Calculations on LaAgMgSe3 [No. 62] with DFT (r2SCAN) yield a unit cell volume of 566.6 Å³ and a number of atoms in the cell of 24.

With DFT (PBE), we obtain for monoclinic zinc tungsten oxide a unit cell volume (12 atoms) of 137.2 Å³ and a volume per atom of 11.44 Å³.